With DFT-PBEsol, we obtain for monoclinic Cu2Sn2AsBiSb2 [C2] a Debye temperature ΘD from the average sound velocity of 175.1 K. Calculations on tetragonal Na2MgMn2P2F2 [I4/mmm] with HSEsol yield a computed bandgap of 1.69 eV. With r2SCAN+rVV10, we obtain for La4PtAsTe2 [P2/m] a bulk modulus of 62 GPa. Calculations on InGa2AlAsSb3 [Cm] with TASK yield a me* of 0.06 m0. With DFT-r2SCAN, we obtain for berthierite (FeSb2S4) [Pnma] (at a temperature of 300 K) a median mean free path of heat-carrying phonons of 16 nm, a median heat-carrier speed of 1.8 km s⁻¹ and a median τ of heat-carrying phonons of 9.9 ps. With DFT-r2SCAN, we obtain for LiBe2AlS4 [Pna21] a lattice thermal conductivity along the most conductive direction at 300 K (BTE, r2SCAN) of 28.93 W/m·K. With r2SCAN+rVV10, we obtain for a film of δ-NbN(100) on MgO(100), lattice match 2 a smallest cross-interface atomic separation of 2.13 angstrom and a dipole-induced potential shift at the interface of 1.50 eV. With DFT-r2SCAN, we obtain for tetragonal Y2Ir4GeSi3 [P-4m2] an enthalpy of formation of -1.07 eV atom⁻¹. Calculations on monoclinic CaPuGe2O7 [C2] with DFT-HSE06 yield a computed bandgap of 3.42 eV. With r2SCAN+U, we obtain for Sc7V9O24 [P1] a ρ of 4.35 g cm⁻³ and an E_compound − E_competing phases of 13 meV/atom. With DFT-r2SCAN, we obtain for the (110) surface of RuFeP4 [P2/m] (9.7 Å film) an average nearest-neighbor distance of 2.218 angstrom, a slab thickness between the outermost nuclei of 8.027 angstrom and a minimum interatomic distance of 2.139 angstrom. With r2SCAN+U, we obtain for Sr13Mn8O30 [P-1] a me* of 15.00 m0. With r2SCAN shifted to the HSE06 gap, we obtain for rhombohedral Li2CeTeO6 [R-3] a static index of refraction (electronic only) of 1.98, an electronic part of the relative permittivity (εel) of 3.93, a RI at 589 nm of 2.05, a long-wavelength Δn of 0.108, a birefringence at 589 nm of 0.126 and a Vd of 20. Calculations on orthorhombic SrCa2Ga [Pnma] with DFT-r2SCAN yield a bulk resistivity times mean free path along the axis where the product is largest of 82.3 ×10⁻¹⁶ Ω m² and a current spin polarization of 61 %. With r2SCAN+rVV10, we obtain for a substitutionally disordered alloy of V2O4.625Te0.375 [Pmmn] (remark: The cell didn't keep the structure that is given, since its atoms moved up to 1.3 Å from their sites, so its values are those of a distorted form) a mixing energy per atom (ΔE_mix) of 29.9 meV/atom, a symmetric Margules parameter W of 0.604 eV per shared site, a net spin magnetic moment per atom of 0.00 Bohr magnetons per atom, a ρ of 3.85 g cm⁻³ and a relative volume deviation from Vegard's law of 2.4 %. Calculations on tetragonal UCoGa5 [P4/mmm] with DFT-r2SCAN yield a U 6d projected DOS at the Fermi level (states/eV per U atom) of 0.30, a U 5f projected DOS at the Fermi level (states/eV per U atom) of 1.26, a Co 3d projected DOS at the Fermi level (states/eV per Co atom) of 0.48, a Ga 4s projected DOS at the Fermi level (states/eV per Ga atom) of 0.021 and a Ga 4p projected DOS at the Fermi level (states/eV per Ga atom) of 0.20.